DFT results

Task: estimate the rVV10 result for Hf2ZrS4Te2 (C2/m).
Answer: volume of the conventional unit cell (Z = 2) 474.9 Å³ and volume per atom 26.38 Å³

Q: What does vdW-DF give for cadmium copper indium sulfide (Cd₂CuInS₄) (I4̄2m)?
A: The unit cell volume is 409.0 Å³ and the number of formula units Z is 2.

Task: estimate the r2SCAN result for barium cobalt sulfide (BaCo₆S₈) (R3̄).
Answer: volume of the conventional unit cell (hexagonal axes, 45 atoms) 761.4 Å³

Q: What does r2SCAN give for TiNb4C4 (I4/m)?
A: The unit-cell volume (18 atoms) is 220.9 Å³ and the volume per atom is 12.27 Å³.

Task: estimate the HSE06 result for zirconium chromium tantalum carbide (ZrCrTa₂C₄) (C2/m).
Answer: unit cell volume 178.5 Å³ and number of atoms in the cell 16

Task: estimate the PBE result for cobalt copper arsenide (Co₂CuAs) (Pnma).
Answer: unit-cell volume 204.3 Å³ and number of formula units Z 4

Task: estimate the PET-MAD-S 1.6 (machine-learned potential) result for intermetallic Nb₂VAu₂ (I4/mmm).
Answer: unit cell volume 168.7 Å³ and number of formula units Z 2

Q: What does optB88-vdW give for rock-salt SnTe (Fm-3m)?
A: The cell volume V (8 atoms) is 271.0 Å³.

Task: estimate the PET-OMat-S (machine-learned potential) result for barium copper sulfide (Ba₂CuS₃) (P6̄).
Answer: volume of the conventional unit cell (6 atoms) 213.6 Å³

Q: What does r2SCAN+rVV10 give for C₂H₂Cl₄ (P2₁/c)?
A: The unit cell volume is 1112 Å³ and the number of atoms in the cell is 64.

Task: estimate the r2SCAN result for Hf(CN₂)₂ (hafnium carbodiimide) (I4/mmm).
Answer: unit cell volume 153.0 Å³ and number of atoms in the cell 14

Q: What does PBEsol give for InP (indium phosphide)?
A: The unit cell volume is 203.2 Å³ and the number of formula units Z is 4.

Q: What does MACE-MPA-0 (machine-learned potential) give for hafnium tin oxide (HfSnO₄) (I4₁/amd)?
A: The unit cell volume (24 atoms) is 321.4 Å³ and the volume per atom is 13.39 Å³.

Task: estimate the MACE-MPA-0 (machine-learned potential) result for lead lanthanum niobium oxide (Pb₂LaNbO₆) (C2/m).
Answer: cell volume 318.3 Å³ and number of formula units Z 2

Q: What does PBE give for vanadium molybdenum nitride (VMoN₂) (P6̄m2)?
A: The unit-cell volume (Z = 1) is 37.62 Å³.

Task: estimate the r2SCAN result for calcium gold antimonide (Ca₄AuSb₂) (I4̄2d).
Answer: volume of the unit cell (28 atoms) 823.8 Å³